Computed values

Sc4InC2S (P-6m2) was studied in HSE06, where its theoretical VBM–CBM gap equals 0.00 eV. Y4C2SeS (P-6m2) was studied in HSE06, where its theoretical VBM–CBM gap equals 0.57 eV.